r2SCAN+rVV10 predicts that P63/mmc Hf(0001) on F-43m GaP(110) has a minimum atom–atom distance between film and substrate of 2.44 angstrom and an interface dipole Δ of 0.02 eV.